We ran hybrid DFT (HSE06) on Sb on Te's site in Ta2O3(TeO3)2 (space group P21/c) (site 4e at 0.13 0.64 0.82) and found that its transition level above valence band (+1/0) is 1.11 eV, its transition level below conduction band (+1/0) is 3.56 eV, its transition level above valence band (0/-1) is 1.18 eV and its transition level below conduction band (0/-1) is 3.49 eV.
We ran DFT (r2SCAN) on Gd at the Y position (Gd$_\text{Y}$) in amorphous Y$_2$O$_3$ (⟨…⟩ over sites) (remark: the same calculation in HSE06 failed its lab check; a learned potential made the glass) and found that its transition level above valence band (+1/0) is -0.03 eV and its transition level above valence band (0/-1) is 4.00 eV.
We ran r2SCAN with HSE06 band edges on a H interstitial defect (H$_\text{i}$) in α-diterbium trisulfide (remark: 4f levels left out) and found that its transition level above valence band (+1/-1) is 1.15 eV and its transition level below conduction band (+1/-1) is 0.17 eV.
When Mn on Ta's site in B-Ta2O5 (space group C2/c) is calculated with hybrid DFT (HSE06), the transition level above valence band (-2/-3) is 3.09 eV and the transition level below conduction band (-2/-3) is 1.61 eV.
We ran hybrid DFT (HSE06) on Zr at the In position (Zr$_\text{In}$) in InN (indium mononitride) (space group F$\bar{4}$3m) (remark: further charges may be stable) and found that its transition level above valence band (+1/0) is 0.47 eV and its transition level below conduction band (+1/0) is 0.00 eV.
We ran hybrid DFT (HSE06) on Ti at the Y position (Ti$_\text{Y}$) in YF$_3$ (yttrium(III) fluoride) (space group P6$_3$/m) (remark: further charges may be stable) and found that its transition level above valence band (+1/0) is 4.26 eV, its transition level below conduction band (+1/0) is 6.17 eV, its transition level above valence band (0/-1) is 6.92 eV, its transition level below conduction band (0/-1) is 3.51 eV, its transition level above valence band (-1/-3) is 10.24 eV and its transition level below conduction band (-1/-3) is 0.19 eV.
We ran hybrid DFT (HSE06) on Ca vacancy in CaZn3O4 (space group Cm) (remark: further charges may be stable) and found that its transition level above valence band (-1/-2) is 1.87 eV and its transition level below conduction band (-1/-2) is 1.15 eV.
When Ta on Mg's site in MgTa2O6 (space group Pbcn) is calculated with hybrid DFT (HSE06), the transition level above valence band (+3/+2) is 4.22 eV, the transition level below conduction band (+3/+2) is 1.54 eV, the transition level above valence band (+2/+1) is 4.91 eV, the transition level below conduction band (+2/+1) is 0.85 eV, the transition level above valence band (+1/-2) is 5.07 eV and the transition level below conduction band (+1/-2) is 0.69 eV.
We ran hybrid DFT (HSE06) on Hf at the Sm position (Hf$_\text{Sm}$) in CsSmC$_2$O$_6$ (space group C2/c) (remark: further charges may be stable; 4f levels left out) and found that its transition level above valence band (+1/0) is 5.00 eV and its transition level below conduction band (+1/0) is 1.04 eV.
We ran r2SCAN+rVV10 with HSE06 band edges on a missing Se atom (V$_\text{Se}$) in ordered Mg$_{0.5}$Cd$_{0.5}$Se (space group R3m) (at (0, 0, 0.88), Wyckoff 3a) and found that its transition level above valence band (+2/0) is 1.03 eV and its transition level below conduction band (+2/0) is 1.28 eV.
When P vacancy in MgBeSi2P4 (space group I-4) is calculated with hybrid DFT (HSE06) (remark: further charges may be stable), the transition level above valence band (+3/+1) is 0.05 eV, the transition level below conduction band (+3/+1) is 1.92 eV, the transition level above valence band (+1/0) is 0.90 eV, the transition level below conduction band (+1/0) is 1.08 eV, the transition level above valence band (0/-1) is 1.38 eV and the transition level below conduction band (0/-1) is 0.59 eV.
When a Ca-on-Sn antisite defect (Ca$_\text{Sn}$) in ilmenite-type calcium metastannate is calculated with hybrid DFT (HSE06) (remark: further charges may be stable), the transition level above valence band (0/-1) is 0.82 eV, the transition level below conduction band (0/-1) is 3.97 eV, the transition level above valence band (-1/-2) is 1.62 eV and the transition level below conduction band (-1/-2) is 3.18 eV.